First-principles data

When GaAlP2 (I-42d) is calculated with r²SCAN, the cell volume V (16 atoms) is 325.9 Å³ and the volume per atom is 20.37 Å³. We ran SevenNet-l3i5 (machine-learned potential) on AlGa3P4 (P3m1) and found that its cell volume V is 166.9 Å³ and its number of formula units Z is 1. We ran HSE on WCu2O4 (Imm2) and found that its cell volume V is 177.8 Å³ and its number of formula units Z is 2. We ran r²SCAN on ZnCd2Pt (Pmm2) and found that its cell volume V is 69.11 Å³ and its number of formula units Z is 1. We ran PBEsol+D3(BJ) on ZnHgAsI (P3m1) and found that its cell volume V is 111.6 Å³, its number of atoms in the cell is 4 and its volume per atom is 27.91 Å³. When Ta3ZrB4 (Pmm2) is calculated with r²SCAN, the cell volume V is 94.02 Å³ and the number of atoms in the cell is 8. We ran r²SCAN on Hg4NaAs3 (R-3m) and found that its cell volume V (hexagonal axes) is 625.2 Å³ and its number of formula units Z is 3. When SnCdAuCuTe4 (I-4) is calculated with HSE, the cell volume V is 507.7 Å³ and the number of atoms in the cell is 16. When LaNi2SnGe (P4/nmm) is calculated with r²SCAN, the cell volume V is 185.6 Å³, the number of formula units Z is 2 and the volume per atom is 18.56 Å³. When C2H2NI (C2/m) is calculated with r2SCAN+D4, the cell volume V is 381.6 Å³ and the number of atoms in the cell is 24. We ran r²SCAN on TlAcO3 (Pnma) and found that its cell volume V is 319.0 Å³, its number of formula units Z is 4 and its volume per atom is 15.95 Å³. We ran SevenNet-0 (machine-learned potential) on InCuLa4O8 (C2/m) and found that its cell volume V is 428.3 Å³, its number of atoms in the cell is 28 and its volume per atom is 15.29 Å³. When Cd2SSe (I-42d) is calculated with N12, the cell volume V is 424.8 Å³ and the number of atoms in the cell is 16. We ran r2SCAN+rVV10 on AuSbF2 (C2) and found that its cell volume V (144 atoms) is 2491 Å³ and its volume per atom is 17.30 Å³. When Zn4HgS3Se2 (Imm2) is calculated with PET-MAD-S 1.6+D3(BJ) (machine-learned potential), the cell volume V (20 atoms) is 433.5 Å³. When NaTlAu2Te2 (P-3m1) is calculated with WC, the cell volume V (6 atoms) is 163.8 Å³ and the volume per atom is 27.31 Å³. When TaW3Si8 (Pmmm) is calculated with GGA-PBEsol, the cell volume V is 164.1 Å³ and the number of atoms in the cell is 12. We ran r²SCAN on Ga4AsSb3 (P-43m) and found that its cell volume V is 218.1 Å³ and its number of formula units Z is 1. We ran PET-OMAD-S (machine-learned potential) on Li2AuAgCd4 (R3m) and found that its cell volume V (hexagonal axes) is 423.4 Å³, its number of formula units Z is 3 and its volume per atom is 17.64 Å³. We ran GGA-PBEsol on RhTaBaO6 (P312) and found that its cell volume V (9 atoms) is 136.3 Å³. We ran r2SCAN+rVV10 on BaNd18Te21 (P-62m) and found that its cell volume V is 1382 Å³ and its number of formula units Z is 1. We ran PET-OMAD-S (machine-learned potential) on Ag2SiS2Se (Imm2) and found that its cell volume V is 261.6 Å³ and its number of formula units Z is 2. We ran r2SCAN+rVV10 on double perovskite Ba2YBiO6 (Fm-3m) and found that its cell volume V (40 atoms) is 630.4 Å³. When Cs2BrCl (Fm-3m) is calculated with GGA-PBEsol, the cell volume V is 574.1 Å³ and the number of formula units Z is 4.